DFT results

BEEF-vdW predicts that Cd3BeS2Te2 (R3m) (remark: doubtful: the gap is so narrow that the bands may be crossed or inverted) has a calculated band gap of 0.0 eV.
DD-r2SCANH predicts that Si2Ge2N4SO (Cm) (2:2 superlattice) has a calculated band gap of 5.8 eV.
optB88-vdW gives HfCuGe (P63mc) (on the lattice of HfCuSn) a calculated band gap of 0.0 eV.
HSE06 predicts that La3Zn3As3N2 (P21/m) has a calculated band gap of 1.0 eV.
HSE06 predicts that KBN2H6 (P21) has a calculated band gap of 6.0 eV.
HSE06 predicts that BeAg2SiS4 (P1) has a calculated band gap of 2.9 eV.
HSE06 predicts that KAg2CeCl8 (P-1) has a calculated band gap of 0.5 eV.
an optimally tuned hybrid with spin-orbit coupling predicts that TiSnO4 (Cmmm) has a calculated band gap of 3.7 eV.
HSE06 gives NaPbInCl6 (P-31c) a calculated band gap of 4.1 eV.
HSE06 gives Pa2Am4O11 (C2) a calculated band gap of 2.1 eV.
vdW-DF3-opt1 gives ScZrAu6 (P4/mmm) (lattice parameters set to ScZrRh6 values) a calculated band gap of 0.0 eV.
In experiments on bulk AgAlS2 (chalcopyrite, I-42d), the band gap is 3.13 eV. HSE06 gives the (100) surface of AgAlS2 (Pna21) (9.9 Å film) a calculated band gap of 2.9 eV.